{"formula": "monolayer SnS2 on Cu(110)", "xc": "r²SCAN+rVV10", "remark": "the sheet didn't stay whole", "unrelaxed separation energy per unit area [J m⁻²]": 3.42, "vertical distance between the monolayer and the surface [Å]": 1.60, "work function Φ of the contact [eV]": 4.48, "change in E_vac after adding the 2D layer [eV]": 1.13}
{"formula": "titanium(0001)/single-layer bismuth selenide contact", "xc": "r²SCAN+rVV10", "remark": "the sheet didn't stay whole", "unrelaxed separation energy per unit area [J m⁻²]": 5.36, "vertical distance between the monolayer and the surface [Å]": 1.84, "work function Φ of the contact [eV]": 4.46, "change in E_vac after adding the 2D layer [eV]": 0.455}
{"formula": "monolayer WSSe (Se side down) on graphite", "xc": "r²SCAN+rVV10", "unrelaxed separation energy per unit area [J m⁻²]": 0.329, "vertical distance between the monolayer and the surface [Å]": 3.591, "work function Φ of the contact [eV]": 4.294, "change in E_vac after adding the 2D layer [eV]": 0.903}
{"formula": "titanium ditelluride/single-layer indium monoselenide contact", "xc": "r²SCAN+rVV10", "unrelaxed separation energy per unit area [J m⁻²]": 0.228, "vertical distance between the monolayer and the surface [Å]": 3.58, "work function Φ of the contact [eV]": 5.019, "change in E_vac after adding the 2D layer [eV]": -0.046}
{"formula": "PdBi₂/single-layer bismuth selenide contact", "xc": "r²SCAN+rVV10", "unrelaxed separation energy per unit area [J m⁻²]": 0.399, "vertical distance between the monolayer and the surface [Å]": 3.15, "work function Φ of the contact [eV]": 3.85, "change in E_vac after adding the 2D layer [eV]": 0.729}
{"formula": "monolayer WSSe (S side down) on Pd(110)", "xc": "r²SCAN+rVV10", "unrelaxed separation energy per unit area [J m⁻²]": 1.54, "vertical distance between the monolayer and the surface [Å]": 2.16, "work function Φ of the contact [eV]": 4.81}
{"formula": "monolayer MoSe2 on Mo(110)", "xc": "r²SCAN+rVV10", "unrelaxed separation energy per unit area [J m⁻²]": 1.526, "vertical distance between the monolayer and the surface [Å]": 2.47, "work function Φ of the contact [eV]": 4.766, "change in E_vac after adding the 2D layer [eV]": -0.252}
{"formula": "monolayer HfSe2 on ZrN(100)", "xc": "r²SCAN+rVV10", "unrelaxed separation energy per unit area [J m⁻²]": 1.48, "vertical distance between the monolayer and the surface [Å]": 2.82, "work function Φ of the contact [eV]": 2.20, "change in E_vac after adding the 2D layer [eV]": 2.54}